Task: estimate the r2SCAN+rVV10 result for Ca3PI3 (No. 11).
Answer: computed minimum direct band gap with spin-orbit coupling 2.18 eV

Task: estimate the r2SCAN+rVV10 result for Tl2InBr3 (No. 167).
Answer: computed minimum direct band gap with spin-orbit coupling 1.35 eV

Task: estimate the r2SCAN+rVV10 result for K2InI3 (No. 71).
Answer: computed minimum direct band gap with spin-orbit coupling 2.79 eV

Task: estimate the r2SCAN+rVV10 result for Cs6Te2Se (No. 71).
Answer: computed minimum direct band gap with spin-orbit coupling 2.06 eV

Q: What does DFT-r2SCAN give for GeIrTe (P21/c)?
A: The computed minimum direct band gap with spin-orbit coupling is 1.31 eV.